Simulation summary

We ran r2SCAN+rVV10 on Cs₂B₂S₇ (C2/c, #15) and found that its cell volume (Z = 4) is 1158 Å³ and its volume per atom is 26.31 Å³.

When B2 rhodium aluminide is calculated with TM, the cell volume (2 atoms) is 26.34 Å³ and the volume per atom is 13.17 Å³.